DFT results

* orthorhombic NaGaO₂ [Pna2₁], p-type carriers: HSE06 + spin-orbit coupling Seebeck coefficient at 900 K (doping 1e+18 per cm³) 856 μV/K, Seebeck coefficient at 900 K (doping 1e+19 per cm³) 658 μV/K, Seebeck coefficient at 900 K (doping 1e+20 per cm³) 460 μV/K, Seebeck coefficient at 900 K (doping 1e+21 per cm³) 266 μV/K
* Sb4Se3S3 [P21/m], holes: r²SCAN + spin-orbit coupling (remark: The undoped crystal's own electrons and holes change the coefficient by 10 μV/K or more up to 10¹⁸ per cm³ at 900 K, and the second set's often at heavier doping and lower temperature too. Those values hang on the gap, and on giving electrons and holes the same relaxation time. r2SCAN usually makes a gap too narrow. HSE06 gives these bands a gap of 1.47 eV) Seebeck coefficient at 900 K (doping 1e+18 per cm³) 572 μV/K, Seebeck coefficient at 900 K (doping 1e+19 per cm³) 528 μV/K, Seebeck coefficient at 900 K (doping 1e+20 per cm³) 335 μV/K, Seebeck coefficient at 900 K (doping 1e+21 per cm³) 161 μV/K
* beta-TeO₃, p-type carriers: HSE06 + spin-orbit coupling Seebeck coefficient at 900 K (doping 1e+18 per cm³) 862 μV/K, Seebeck coefficient at 900 K (doping 1e+19 per cm³) 664 μV/K, Seebeck coefficient at 900 K (doping 1e+20 per cm³) 465 μV/K, Seebeck coefficient at 900 K (doping 1e+21 per cm³) 268 μV/K
* BaLaAuSe2S [Cmcm], electrons: HSE06 + spin-orbit coupling Seebeck coefficient at 900 K (doping 1e+18 per cm³) -627 μV/K, Seebeck coefficient at 900 K (doping 1e+19 per cm³) -430 μV/K, Seebeck coefficient at 900 K (doping 1e+20 per cm³) -240 μV/K, Seebeck coefficient at 900 K (doping 1e+21 per cm³) -89 μV/K
* Ta9VO25 [I-4], electrons: r²SCAN + spin-orbit coupling Seebeck coefficient at 900 K (doping 1e+18 per cm³) -683 μV/K, Seebeck coefficient at 900 K (doping 1e+19 per cm³) -485 μV/K, Seebeck coefficient at 900 K (doping 1e+20 per cm³) -286 μV/K, Seebeck coefficient at 900 K (doping 1e+21 per cm³) -92 μV/K
* rhombohedral Sr₂NBr [R-3m], conduction-band electrons: HSE06 + spin-orbit coupling Seebeck coefficient at 900 K (doping 1e+18 per cm³) -665 μV/K, Seebeck coefficient at 900 K (doping 1e+19 per cm³) -468 μV/K, Seebeck coefficient at 900 K (doping 1e+20 per cm³) -275 μV/K, Seebeck coefficient at 900 K (doping 1e+21 per cm³) -111 μV/K
* trigonal WMo₂Se₄S₂ [P3m1], p-type carriers: r²SCAN + spin-orbit coupling (remark: The undoped crystal's own electrons and holes change the coefficient by 10 μV/K or more up to 10¹⁹ per cm³ at 900 K, and the second set's often at heavier doping and lower temperature too. Those values hang on the gap, and on giving electrons and holes the same relaxation time. r2SCAN usually makes a gap too narrow. HSE06 gives these bands a gap of 1.13 eV) Seebeck coefficient at 900 K (doping 1e+18 per cm³) 142 μV/K, Seebeck coefficient at 900 K (doping 1e+19 per cm³) 462 μV/K, Seebeck coefficient at 900 K (doping 1e+20 per cm³) 287 μV/K, Seebeck coefficient at 900 K (doping 1e+21 per cm³) 131 μV/K
* orthorhombic BaSc₂S₄ [Pnma], conduction-band electrons: HSE06 + spin-orbit coupling Seebeck coefficient at 900 K (doping 1e+18 per cm³) -577 μV/K, Seebeck coefficient at 900 K (doping 1e+19 per cm³) -380 μV/K, Seebeck coefficient at 900 K (doping 1e+20 per cm³) -191 μV/K, Seebeck coefficient at 900 K (doping 1e+21 per cm³) -62 μV/K
* orthorhombic CuScSb₂S₅ [Cmc2₁], conduction-band electrons: HSE06 + spin-orbit coupling Seebeck coefficient at 900 K (doping 1e+18 per cm³) -556 μV/K, Seebeck coefficient at 900 K (doping 1e+19 per cm³) -361 μV/K, Seebeck coefficient at 900 K (doping 1e+20 per cm³) -189 μV/K, Seebeck coefficient at 900 K (doping 1e+21 per cm³) -84 μV/K
* Sr2AuAs [Fm-3m], holes: r²SCAN + spin-orbit coupling (remark: The undoped crystal's own electrons and holes change the coefficient by 10 μV/K or more up to 10¹⁸ per cm³ at 600 K and up to 10¹⁹ at 900 K, and the second set's often at heavier doping and lower temperature too. Those values hang on the gap, and on giving electrons and holes the same relaxation time. r2SCAN usually makes a gap too narrow. HSE06 gives these bands a gap of 0.72 eV) Seebeck coefficient at 900 K (doping 1e+18 per cm³) 36 μV/K, Seebeck coefficient at 900 K (doping 1e+19 per cm³) 391 μV/K, Seebeck coefficient at 900 K (doping 1e+20 per cm³) 278 μV/K, Seebeck coefficient at 900 K (doping 1e+21 per cm³) 131 μV/K
* moganite (SiO₂), conduction-band electrons: r²SCAN + spin-orbit coupling Seebeck coefficient at 900 K (doping 1e+18 per cm³) -548 μV/K, Seebeck coefficient at 900 K (doping 1e+19 per cm³) -351 μV/K, Seebeck coefficient at 900 K (doping 1e+20 per cm³) -166 μV/K
* CsCu2ICl2 [P21/m], electrons: r²SCAN + spin-orbit coupling Seebeck coefficient at 900 K (doping 1e+18 per cm³) -530 μV/K, Seebeck coefficient at 900 K (doping 1e+19 per cm³) -334 μV/K, Seebeck coefficient at 900 K (doping 1e+20 per cm³) -153 μV/K
* Te4O9 [R-3], electrons: HSE06 + spin-orbit coupling Seebeck coefficient at 900 K (doping 1e+18 per cm³) -648 μV/K, Seebeck coefficient at 900 K (doping 1e+19 per cm³) -450 μV/K, Seebeck coefficient at 900 K (doping 1e+20 per cm³) -255 μV/K, Seebeck coefficient at 900 K (doping 1e+21 per cm³) -81 μV/K
* Bi3AsTe3 [P21/m], electrons: HSE06 + spin-orbit coupling Seebeck coefficient at 900 K (doping 1e+18 per cm³) -114 μV/K, Seebeck coefficient at 900 K (doping 1e+19 per cm³) -116 μV/K, Seebeck coefficient at 900 K (doping 1e+20 per cm³) -130 μV/K, Seebeck coefficient at 900 K (doping 1e+21 per cm³) -94 μV/K
* monoclinic BiTeSe₃ [P2₁/m], p-type carriers: r²SCAN + spin-orbit coupling (remark: The undoped crystal's own electrons and holes change the coefficient by 10 μV/K or more up to 10²¹ per cm³ at 300 K, up to 10²¹ at 600 K and up to 10²¹ at 900 K, and the second set's often at heavier doping and lower temperature too. Those values, of which some even have their sign reversed, hang on the overlap, and on giving electrons and holes the same relaxation time. r2SCAN can close a real gap. HSE06 gives these bands no gap) Seebeck coefficient at 900 K (doping 1e+18 per cm³) -5 μV/K, Seebeck coefficient at 900 K (doping 1e+19 per cm³) -5 μV/K, Seebeck coefficient at 900 K (doping 1e+20 per cm³) -5 μV/K, Seebeck coefficient at 900 K (doping 1e+21 per cm³) -9 μV/K
* orthorhombic In₃AsSe₃ [Pmn2₁], conduction-band electrons: r²SCAN + spin-orbit coupling (remark: The undoped crystal's own electrons and holes change the coefficient by 10 μV/K or more up to 10¹⁸ per cm³ at 900 K, and the second set's often at heavier doping and lower temperature too. Those values hang on the gap, and on giving electrons and holes the same relaxation time. r2SCAN usually makes a gap too narrow. HSE06 gives these bands a gap of 1.01 eV) Seebeck coefficient at 900 K (doping 1e+18 per cm³) -269 μV/K, Seebeck coefficient at 900 K (doping 1e+19 per cm³) -185 μV/K, Seebeck coefficient at 900 K (doping 1e+20 per cm³) -67 μV/K